AgInS2 (R-3m), Er on Ag's site, in the growth that favours it most
functional: r²SCAN with HSE06 band edges
remark: further charges may be stable
E_form at the VBM (q = +2): -1.04 eV
E_form at the VBM (q = +1): -0.17 eV
E_form at the VBM (q = 0): 0.73 eV

BiSc2LiO6 (R3, No. 146), R3 order with 12% unlike pairs
functional: r2SCAN meta-GGA
remark: doubtful
harmonic average of the effective mass of holes over crystal directions: 4.599 m0